| Compound | Symmetry | Case | Theory | Remark | Result | experiment |
|---|---|---|---|---|---|---|
| hexagonal zinc(II) selenide | - | In_Zn defect | HSE06 | further charges may be stable | transition level above valence band (+1/0) 2.43 eV; transition level below conduction band (+1/0) 0.02 eV | ZnSe (F-43m): defect level below the conduction band 28.9 meV, or 0.0289 eV (for In, donor), defect level below the conduction band 28.2 meV (for In, donor, Zn site) |
| Sc2MgO | R-3m, No. 166 | - | r2SCAN | - | states at the Fermi level per eV per atom of its element (Sc 3d) 0.90; states at the Fermi level per eV per atom of its element (O 2p) 0.10 | - |
| BiAsTe3 | P2_1/m, No. 11 | - | r2SCAN+rVV10 | - | mean Bader charge (Bi) 0.76 e; mean Bader charge (As) 0.25 e; mean Bader charge (Te) -0.33 e | - |
| Ni6AlGe | P4/mmm | (113) surface | r2SCAN | - | surface energy 2.12 J/m2 | - |
| Ca8Bi3Sb3 | C2 | - | HSE06 | - | computed band gap 0.00 eV | - |
| BaCdGe | P6_3/mmc, No. 194 | - | r2SCAN | - | formation energy -0.58 eV/atom | - |
| BaHf(BO3)2 | R-3c, No. 167 | - | r2SCAN | - | electron self-trapping energy 0.83 eV; depth of the self-trapped electron's level 3.30 eV | - |
| Ni3Sb4O6F6 | I-43m, No. 217 | - | r2SCAN+U shifted to the HSE06 gap | - | refractive index at long wavelengths 1.90; electronic permittivity 3.60; refractive index at 589 nm 1.94; Abbe number 29; onset of direct absorption at 1 per μm 4.57 eV; computed onset above band gap 0.26 eV | - |
| Pu2Br2Cl3 | C2/m | - | r2SCAN+rVV10 | - | sizes of spin moments (with spin-orbit coupling, Pu) 4.96 μB; net spin moment (with spin-orbit coupling) 10.72 μB per formula unit | - |
| PuCuPF | P4/nmm | - | r2SCAN | - | states at Fermi level with spin-orbit coupling 0.17 per eV per atom | - |
| K2NaGaP2 | Ibam | - | r2SCAN | - | lattice thermal conductivity in its best direction at 300 K by the Boltzmann equation in r2SCAN 3.18 W/(m K); rise in the lattice thermal conductivity in r2SCAN at 300 K with one isotope of each element 0.41 % | - |
| CoNiIr | Imm2, No. 44 | - | r2SCAN | - | volume 12.1 Å³/atom | - |
| ZnPSeS2 | C2/m, No. 12 | - | r2SCAN+rVV10 | - | field gradient Vzz (Zn) -1.28 ×10²¹ V/m²; field gradient's asymmetry (Zn) 0.94; quadrupole coupling size (Zn) 3.78 MHz; highest NQR line (Zn) 1.01 MHz; field gradient Vzz (P) -0.68 ×10²¹ V/m²; field gradient's asymmetry (P) 0.12 | - |
| MnMoN2 | Pbcm, No. 57 | - | r2SCAN | - | bulk over shear modulus 1.99; longitudinal sound speed 7.54 km/s; transverse sound speed 4.14 km/s; mean sound speed 4.61 km/s; Debye temperature 636 K; minimum lattice thermal conductivity 1.9 W/(m K) | - |
| Pt2NiAl | Fm-3m, No. 225 | - | r2SCAN | - | unscreened plasma energy of free electrons 4.65 eV; lowest plasmon 18.04 eV; sunlight absorbed by an opaque piece 43 %; daylight through a 10 nm film 32 %; mean interband ε2 from 800 to 2500 nm 35 | - |
| Ba3Pd4Bi2Sb2 | P-3m1 | - | r2SCAN+rVV10 | - | permittivity at 633 nm (ε1) 0.33; permittivity at 633 nm (ε2) 12 | - |
| Cr2Pt8P | P4/mmm, No. 123 | - | r2SCAN | - | log moment slope with log volume 0.65; hydrostatic bulk modulus 234 GPa | - |
| RbK2O(NO2) | I4cm, No. 108 | - | HSE06 | - | computed least direct gap 1.22 eV; computed band gap with spin-orbit coupling 1.16 eV; computed least direct gap with spin-orbit coupling 1.22 eV | - |
| CuP10 | P-1, No. 2 | - | r2SCAN+rVV10 | - | elastic constant (C11) 78.3 GPa; elastic constant (C12) 9.4 GPa; elastic constant (C13) 3.8 GPa; elastic constant (C22) 61.8 GPa; elastic constant (C23) 29.2 GPa; elastic constant (C33) 115 GPa | - |
| Hf6Co5Pt | Cmmm, No. 65 | - | r2SCAN | - | formation energy -0.51 eV/atom | - |
| Y4AuAl12 | Im-3m, No. 229 | (111) surface, Au-terminated, with 3 Al beneath | r2SCAN | - | work function 4.36 eV | - |
| Na2Ag2NpS4 | C2/m | - | r2SCAN | - | formation energy -1.17 eV/atom | - |
| Fe(H2PO4)3 | R-3c, No. 167 | - | r2SCAN+U | - | bulk modulus 40 GPa | - |
| ScInSe2 | R-3m, No. 166 | - | HSE06 | - | computed least direct gap 1.45 eV | - |